Simulation summary

Au2SiSb (space group R-3m) by r2SCAN meta-GGA -> distance to the convex hull 119 meV/atom, atomization energy per atom 3.43 eV/atom, total DOS at the Fermi energy 0.37 per eV per atom, unenhanced Sommerfeld coefficient γ 3.48 mJ/(mol K²), D_calc 11.2 g/cm³, DFT+SOC formation energy 0.074 eV/atom